Sc2V2O7 (C2/m); PET-OMat-S (machine-learned potential); cell volume V 292.0 Å³; number of formula units Z 2
δ-YH2 (Fm-3m); DFT (PBEsol); cell volume (12 atoms) 136.8 Å³
Se3Sn3Te5Zr (P1); DFT-LDA; cell volume 337.5 Å³; number of formula units Z 1
LiTa4O8 (lithium tantalum oxide) (Cm); r2SCAN meta-GGA; volume of the unit cell (Z = 6) 931.3 Å³
CuAu2BiIn intermetallic (P3m1); DFT (PBEsol); unit-cell volume (5 atoms) 102.9 Å³; volume per atom 20.58 Å³
UAu2 intermetallic (P6/mmm); r2SCAN meta-GGA; volume of the conventional unit cell (3 atoms) 62.73 Å³; volume per atom 20.91 Å³
Ta3VRh2 intermetallic (Fmm2); HISS; unit-cell volume (Z = 4) 388.7 Å³
B1 strontium sulfide; SCAN; volume of the conventional unit cell (Z = 4) 216.8 Å³
C4HfSi2V (P3m1); DFT (PBEsol); cell volume V 94.42 Å³; number of atoms in the cell 8
F2NbTe (P4/mmm); SevenNet-l3i5 (machine-learned potential); cell volume (Z = 1) 93.37 Å³; volume per atom 23.34 Å³
Ba2PtCu intermetallic (Amm2); MACE-MPA-0 (machine-learned potential); unit cell volume (Z = 2) 251.6 Å³
TiCo2IrSi5 (P3m1); r2SCAN meta-GGA; conventional cell volume 125.7 Å³; number of formula units Z 1; volume per atom 13.96 Å³